Calculated properties

* LiMgFeO3 (Imm2): HSE06 magnetic moment per atom 0.00 μB/atom
* MgMnMo2O8 (P2), 1 + 1 superlattice: r²SCAN magnetic moment per atom 0.42 μB/atom
* Ti2CrCN2 (Fmm2), at 12 GPa: r²SCAN magnetic moment per atom 0.00 μB/atom
* V6O11 (P-1): r²SCAN+U magnetic moment per atom 0.47 μB/atom
* Cr5B4 (P6/mmm): r²SCAN magnetic moment per atom 0.22 μB/atom
* Ru2Ir3Co (Amm2), +2% uniaxial strain along [100]: rSCAN magnetic moment per atom 0.36 μB/atom
* niter (nitrate of potash): r²SCAN magnetic moment per atom 0.00 μB/atom
* Fe2Co (P-3m1), -3% biaxial strain in the (0001) plane: LDA magnetic moment per atom 2.23 μB/atom
* Pt5Ni (P4/mmm), spins alternating (110) planes: GGA-PBEsol (remark: doubtful) magnetic moment per atom 0.00 μB/atom
* Co2NiIn2 (R3m): LDA magnetic moment per atom 0.54 μB/atom
* SrY2Mg9 (R-3m): r²SCAN magnetic moment per atom 0.00 μB/atom
* Sr2Cu2O5 (Pna2_1): r²SCAN+U+rVV10 magnetic moment per atom 0.00 μB/atom